- Tm2O2(CN2) (P-3m1), electrons: r2SCAN with spin–orbit coupling thermoelectric power (TEP) at 600 K with doping of 1e+18 per cubic centimetre -544 μV/K, thermoelectric power (TEP) at 600 K with doping of 1e+19 per cubic centimetre -348 μV/K, thermoelectric power (TEP) at 600 K with doping of 1e+20 per cubic centimetre -167 μV/K, thermoelectric power (TEP) at 600 K with doping of 1e+21 per cubic centimetre -66 μV/K